Simulation summary

LiPH2Se2 [C2/m]
functional: r2SCAN+rVV10
energy above the convex hull: 8 meV atom⁻¹
atomization energy per atom: 2.98 eV/atom
D$_{calc}$: 3.02 g/cm³